crystal & space group & system & functional & remark & thermoelectric power at 900 K and a carrier density of 1e+18 cm⁻³ [uV/K] & thermoelectric power at 900 K and a carrier density of 1e+19 cm⁻³ [uV/K] & thermoelectric power at 900 K and a carrier density of 1e+20 cm⁻³ [uV/K] & thermoelectric power at 900 K and a carrier density of 1e+21 cm⁻³ [uV/K] \\
\hline
silver indium tin sulfide (AgInSnS4) & Imma & positive charge carriers (holes) & r2SCAN with spin–orbit coupling & The undoped crystal's own electrons and holes change the coefficient by 10 μV/K or more up to 10¹⁹ per cm³ at 900 K, and the second set's often at heavier doping and lower temperature too. Those values hang on the gap, and on giving electrons and holes the same relaxation time. r2SCAN usually makes a gap too narrow. HSE06 gives these bands a gap of 1.45 eV & 141 & 605 & 423 & 229 \\